We ran r2SCAN+rVV10 with HSE06 band edges on substitutional O on the As site in Al2SbAs (P-4m2, no. 115) (in the growth that favours it most) (remark: further charges may be stable) and found that its ΔE_f(q = +1) with the Fermi energy at the VBM is 2.46 eV, its ΔE_f(q = 0) with the Fermi energy at the VBM is 3.24 eV and its ΔE_f(q = -1) with the Fermi energy at the VBM is 3.84 eV.
We ran r2SCAN+rVV10 with HSE06 band edges on a vacant Se site in BaLaAgSe2S (Cmcm, no. 63) (in the growth that favours it most) (remark: further charges may be stable) and found that its ΔE_f(q = +2) with the Fermi energy at the VBM is 0.32 eV, its ΔE_f(q = +1) with the Fermi energy at the VBM is 1.36 eV and its ΔE_f(q = 0) with the Fermi energy at the VBM is 2.81 eV.
When O vacancy in orthorhombic Ba2SiO4 (Pnma) (site 4c at 0.49 0.25 0.58, in the growth that favours it most) is calculated with r2SCAN with HSE06 band edges (remark: further charges may be stable; From another starting structure this defect rearranged the whole cell, so a lower form exists, its energies are upper limits, and its levels may be wrong), the ΔE_f(q = +1) with the Fermi energy at the VBM is -2.52 eV, the ΔE_f(q = 0) with the Fermi energy at the VBM is 0.73 eV, the ΔE_f(q = -1) with the Fermi energy at the VBM is 6.69 eV and the ΔE_f(q = -2) with the Fermi energy at the VBM is 12.72 eV.
When F on Se's site in rock-salt PbSe (Fm-3m) (in the growth that favours it most) is calculated with r2SCAN+rVV10 with HSE06 band edges (remark: further charges may be stable), the ΔE_f(q = +1) with the Fermi energy at the VBM is 0.27 eV and the ΔE_f(q = 0) with the Fermi energy at the VBM is 0.99 eV.
We ran r2SCAN+rVV10 with HSE06 band edges on interstitial Bi in BiInSe3 (R3m) (in the growth that favours it most) (remark: further charges may be stable) and found that its ΔE_f(q = +3) with the Fermi energy at the VBM is -0.76 eV and its ΔE_f(q = -1) with the Fermi energy at the VBM is 3.71 eV.
We ran r2SCAN with HSE06 band edges on substitutional O on the S site in orthorhombic LaS2 (site 8d at 0.13 0.57 0.24, in the growth that favours it most) and found that its ΔE_f(q = +2) with the Fermi energy at the VBM is 1.94 eV, its ΔE_f(q = +1) with the Fermi energy at the VBM is 1.21 eV and its ΔE_f(q = 0) with the Fermi energy at the VBM is 1.31 eV.
When a Te self-interstitial in ScInTe3 (Cmc21, no. 36) (in the growth that favours it most) is calculated with r2SCAN+rVV10 with HSE06 band edges (remark: further charges may be stable), the ΔE_f(q = -2) with the Fermi energy at the VBM is 3.80 eV.
We ran r2SCAN with HSE06 band edges on Mg on Al's site in Mg3Al2Si3O12 (Ia-3d) (in the growth that favours it most) (remark: further charges may be stable) and found that its ΔE_f(q = 0) with the Fermi energy at the VBM is 2.06 eV and its ΔE_f(q = -1) with the Fermi energy at the VBM is 3.65 eV.
We ran r2SCAN with HSE06 band edges on a vacant Ag site in epsilon-Ag2V4O11 (C2/m, no. 12) (in equilibrium with the phases into which the crystal would decompose) (remark: further charges may be stable) and found that its ΔE_f(q = 0) with the Fermi energy at the VBM is 1.78 eV and its ΔE_f(q = -1) with the Fermi energy at the VBM is 2.33 eV.
We ran r2SCAN+rVV10 with HSE06 band edges on Cu vacancy in C13H11ClCuN3 (Cmc21) (in equilibrium with the phases into which the crystal would decompose) (remark: further charges may be stable) and found that its ΔE_f(q = -1) with the Fermi energy at the VBM is 1.91 eV.
We ran r2SCAN with HSE06 band edges on an I substitutional in Ge-I (in the growth that favours it most) (remark: further charges may be stable) and found that its ΔE_f(q = -3) with the Fermi energy at the VBM is 7.02 eV.
We ran r2SCAN with HSE06 band edges on a vacant O site in Th2O(PO4)2 (Cmce, no. 64) (site 4a at 0 0 0, in the growth that favours it most) and found that its ΔE_f(q = +2) with the Fermi energy at the VBM is -4.95 eV, its ΔE_f(q = +1) with the Fermi energy at the VBM is -1.41 eV, its ΔE_f(q = 0) with the Fermi energy at the VBM is 3.98 eV and its ΔE_f(q = -1) with the Fermi energy at the VBM is 10.25 eV.
We ran r2SCAN with HSE06 band edges on a vacant Na site in Na2Ca3B5O8(SO4)2(OH)2Cl (C2/c, no. 15) (in the growth that favours it most) (remark: further charges may be stable) and found that its ΔE_f(q = 0) with the Fermi energy at the VBM is 1.60 eV and its ΔE_f(q = -1) with the Fermi energy at the VBM is 3.56 eV.
We ran r2SCAN with HSE06 band edges on a Zn-on-Cu antisite defect in stannite-type Cu2ZnSiS4 (in the growth that favours it most) (remark: further charges may be stable) and found that its ΔE_f(q = +1) with the Fermi energy at the VBM is -0.45 eV.
When Ga on Be's site in Be(H2PO2)2 (P41212) (in equilibrium with the phases into which the crystal would decompose) is calculated with r2SCAN+rVV10 with HSE06 band edges, the ΔE_f(q = +1) with the Fermi energy at the VBM is -2.25 eV, the ΔE_f(q = 0) with the Fermi energy at the VBM is 2.24 eV and the ΔE_f(q = -1) with the Fermi energy at the VBM is 7.07 eV.
When a vacant B site in Ba2MgB6O12 (R-3, no. 148) (in the growth that favours it most) is calculated with r2SCAN with HSE06 band edges, the ΔE_f(q = +1) with the Fermi energy at the VBM is 1.75 eV, the ΔE_f(q = 0) with the Fermi energy at the VBM is 4.09 eV, the ΔE_f(q = -1) with the Fermi energy at the VBM is 6.71 eV, the ΔE_f(q = -2) with the Fermi energy at the VBM is 10.11 eV and the ΔE_f(q = -3) with the Fermi energy at the VBM is 15.05 eV.
We ran r2SCAN with HSE06 band edges on substitutional F on the Se site in MgBeSe2 (I-42d, no. 122) (in the growth that favours it most) and found that its ΔE_f(q = +1) with the Fermi energy at the VBM is -0.61 eV and its ΔE_f(q = -1) with the Fermi energy at the VBM is 5.50 eV.
We ran r2SCAN with HSE06 band edges on As vacancy in BaAs2O6 (C2/c) (site 4e at 0 0.69 0.25, in the growth that favours it most) and found that its ΔE_f(q = +1) with the Fermi energy at the VBM is 3.33 eV, its ΔE_f(q = 0) with the Fermi energy at the VBM is 5.17 eV, its ΔE_f(q = -1) with the Fermi energy at the VBM is 7.77 eV, its ΔE_f(q = -2) with the Fermi energy at the VBM is 10.70 eV, its ΔE_f(q = -4) with the Fermi energy at the VBM is 17.32 eV and its ΔE_f(q = -5) with the Fermi energy at the VBM is 20.75 eV.
When substitutional Ga on the Ge site in SrAl2GeO6 (C2/c, no. 15) (in the growth that favours it most) is calculated with r2SCAN with HSE06 band edges (remark: further charges may be stable), the ΔE_f(q = 0) with the Fermi energy at the VBM is 1.74 eV and the ΔE_f(q = -1) with the Fermi energy at the VBM is 3.78 eV.
When substitutional In on the Cd site in Cu2CdSnSe3S (Cm, no. 8) (in the growth that favours it most) is calculated with r2SCAN with HSE06 band edges, the ΔE_f(q = +1) with the Fermi energy at the VBM is -0.30 eV and the ΔE_f(q = 0) with the Fermi energy at the VBM is 0.42 eV.
We ran r2SCAN with HSE06 band edges on substitutional Mg on the Li site in LiScO2 (I41/amd, no. 141) (in the growth that favours it most) (remark: further charges may be stable) and found that its ΔE_f(q = +1) with the Fermi energy at the VBM is -4.33 eV and its ΔE_f(q = 0) with the Fermi energy at the VBM is 0.94 eV.
We ran r2SCAN with HSE06 band edges on substitutional C on the O site in Pb3GeO5 (P21, no. 4) (site 2a at 0.2 0.54 0.4, in the growth that favours it most) and found that its ΔE_f(q = +2) with the Fermi energy at the VBM is 1.17 eV, its ΔE_f(q = +1) with the Fermi energy at the VBM is 2.85 eV, its ΔE_f(q = -1) with the Fermi energy at the VBM is 6.18 eV and its ΔE_f(q = -2) with the Fermi energy at the VBM is 8.31 eV.
We ran r2SCAN with HSE06 band edges on a N-on-O antisite defect in Zn4P6ON12 (I-43m, no. 217) (in equilibrium with the phases into which the crystal would decompose) (remark: further charges may be stable) and found that its ΔE_f(q = 0) with the Fermi energy at the VBM is 2.08 eV and its ΔE_f(q = -1) with the Fermi energy at the VBM is 3.07 eV.
When a vacant Ag site in SrLaAgSe2S (Cmcm, no. 63) (in the growth that favours it most) is calculated with r2SCAN+rVV10 with HSE06 band edges, the ΔE_f(q = +1) with the Fermi energy at the VBM is 0.59 eV, the ΔE_f(q = 0) with the Fermi energy at the VBM is 0.99 eV and the ΔE_f(q = -1) with the Fermi energy at the VBM is 1.50 eV.
When substitutional Sb on the Se site in 3R-GaSe (site 3a at 0 0 0.29, in the growth that favours it most) is calculated with r2SCAN+rVV10 with HSE06 band edges, the ΔE_f(q = 0) with the Fermi energy at the VBM is 1.45 eV and the ΔE_f(q = -1) with the Fermi energy at the VBM is 1.59 eV.
We ran r2SCAN+rVV10 with HSE06 band edges on F on S's site in Cu2In2Te3S (C2) (in the growth that favours it most) (remark: further charges may be stable) and found that its ΔE_f(q = +1) with the Fermi energy at the VBM is 1.09 eV, its ΔE_f(q = -1) with the Fermi energy at the VBM is 2.11 eV and its ΔE_f(q = -2) with the Fermi energy at the VBM is 3.65 eV.
When a Zn-on-S antisite defect in Y2ZnS4 (Pnma, no. 62) (site 8d at 0.17 0.52 0.25, in the growth that favours it most) is calculated with r2SCAN with HSE06 band edges (remark: further charges may be stable), the ΔE_f(q = +4) with the Fermi energy at the VBM is -4.05 eV, the ΔE_f(q = +3) with the Fermi energy at the VBM is -2.34 eV, the ΔE_f(q = +2) with the Fermi energy at the VBM is -1.61 eV, the ΔE_f(q = +1) with the Fermi energy at the VBM is 0.88 eV, the ΔE_f(q = 0) with the Fermi energy at the VBM is 3.29 eV and the ΔE_f(q = -1) with the Fermi energy at the VBM is 6.37 eV.
When substitutional C on the P site in BeSiAsP (I212121, no. 24) (in the growth that favours it most) is calculated with r2SCAN with HSE06 band edges, the ΔE_f(q = 0) with the Fermi energy at the VBM is 2.42 eV and the ΔE_f(q = -1) with the Fermi energy at the VBM is 2.48 eV.
When substitutional Ni on the Zn site in Hg2ZnS3 (Cmc21, no. 36) (in the growth that favours it most) is calculated with r2SCAN with HSE06 band edges (remark: further charges may be stable), the ΔE_f(q = +4) with the Fermi energy at the VBM is 0.86 eV, the ΔE_f(q = +3) with the Fermi energy at the VBM is 0.74 eV, the ΔE_f(q = +2) with the Fermi energy at the VBM is 0.17 eV, the ΔE_f(q = +1) with the Fermi energy at the VBM is -0.11 eV, the ΔE_f(q = 0) with the Fermi energy at the VBM is 0.28 eV and the ΔE_f(q = -1) with the Fermi energy at the VBM is 1.88 eV.
When substitutional N on the Se site in BaCuScTe2Se (Cmcm, no. 63) (in the growth that favours it most) is calculated with r2SCAN+rVV10 with HSE06 band edges, the ΔE_f(q = 0) with the Fermi energy at the VBM is 2.48 eV and the ΔE_f(q = -1) with the Fermi energy at the VBM is 2.50 eV.
We ran r2SCAN with HSE06 band edges on a S-on-O antisite defect in Dy2OS2 (Pnma, no. 62) (in the growth that favours it most) (remark: further charges may be stable) and found that its ΔE_f(q = 0) with the Fermi energy at the VBM is 1.80 eV.
When substitutional C on the N site in Zn2SnSiN4 (Pmn21, no. 31) (site 4b at 0.22 0.82 0.89, in equilibrium with the phases into which the crystal would decompose) is calculated with r2SCAN with HSE06 band edges, the ΔE_f(q = +1) with the Fermi energy at the VBM is 3.69 eV, the ΔE_f(q = 0) with the Fermi energy at the VBM is 3.50 eV and the ΔE_f(q = -1) with the Fermi energy at the VBM is 4.75 eV.